Computed values

Crystal & Symmetry & Method & Result \\
\hline
Zn₃Mg₂SeTe₄ & R3m, No. 160 & PBEsol & conventional cell volume (hexagonal axes, 30 atoms) 857.3 Å³ \\
Cr₂ZnO₂Cl₄ & C2/m, No. 12 & r2SCAN+rVV10 & conventional cell volume (Z = 8) 1373 Å³ \\
MoMn₃N₄ & Amm2, No. 38 & r²SCAN & conventional cell volume (Z = 8) 617.6 Å³; volume per atom 9.650 Å³ \\
In2O3 & C2/m & PBE & conventional cell volume 275.6 Å³; number of atoms in the cell 20; volume per atom 13.78 Å³ \\
Nb₈Ta & I4/mmm, No. 139 & r²SCAN & conventional cell volume (18 atoms) 324.5 Å³; volume per atom 18.03 Å³ \\
ZnMgTe₂ & Cm, No. 8 & WC & conventional cell volume 250.1 Å³; number of formula units Z 2; volume per atom 31.26 Å³ \\
Li19Ga8C48 & P-3m1 & r2SCAN+rVV10 & conventional cell volume (Z = 1) 768.0 Å³ \\
AlZn₂Y₃ & P4/mmm, No. 123 & GAM & conventional cell volume 138.8 Å³; number of atoms in the cell 6; volume per atom 23.13 Å³ \\